First-principles data

Task: estimate the r2SCAN result for LiClO₄ [F-43m].
Answer: unit-cell volume (Z = 4) 468.2 Å³

Q: What does PBEsol give for HfGeSi₄N₈ [Pm]?
A: The unit-cell volume is 164.3 Å³ and the number of formula units Z is 1.

Q: What does r2SCAN give for SrCuBi [R3m]?
A: The volume of the unit cell (hexagonal axes) is 513.4 Å³, the number of formula units Z is 6 and the volume per atom is 28.52 Å³.

Task: estimate the r2SCAN+rVV10 result for GeSiO₄ [P222₁].
Answer: unit cell volume 177.2 Å³ and number of formula units Z 2

Task: estimate the PET-OMat-S (machine-learned potential) result for Pt₄GeSi [P-6m2].
Answer: cell volume (6 atoms) 93.57 Å³

Task: estimate the PBEsol result for SrCaMg3Ga [R3m].
Answer: cell volume (hexagonal axes, 18 atoms) 476.5 Å³

Q: What does SevenNet-0+D3(BJ) (machine-learned potential) give for SrS₂O₆ [R3]?
A: The unit-cell volume (hexagonal axes, 27 atoms) is 474.3 Å³ and the volume per atom is 17.57 Å³.

Task: estimate the r2SCAN result for tetragonal PbTiO3 [P4mm].
Answer: unit cell volume (Z = 1) 64.37 Å³ and volume per atom 12.87 Å³

Task: estimate the r2SCAN result for MgCu5Ge2 [P4/mmm].
Answer: unit cell volume (8 atoms) 106.4 Å³

Q: What does PBE give for Ba₂Mg(BO₃)₂ [R-3m]?
A: The unit cell volume (hexagonal axes, 33 atoms) is 423.7 Å³.

Q: What does r2SCAN give for Ba₂CdAlSi₂ [Pmm2]?
A: The cell volume V (6 atoms) is 174.2 Å³ and the volume per atom is 29.03 Å³.

Q: What does PET-OMAD-S (machine-learned potential) give for Ti2V3Cu [R-3m]?
A: The volume of the unit cell (hexagonal axes, Z = 3) is 251.1 Å³ and the volume per atom is 13.95 Å³.